Computed values

NiAs-type MgTe in P63/mmc, +1% uniaxial strain along [1-100]; GLLB-SC; directionally averaged hole effective mass (harmonic mean): 0.363 m₀